Formula; Space group; System; Theory; Remark; Hole mass (harmonic mean over directions) [m_e]
C13H10N4O5; C2; +3% biaxial strain in the (010) plane; HISS; doubtful; 5.984
AlBa2O6Sb; Fm-3m; -; GGA-PBEsol; doubtful; 0.931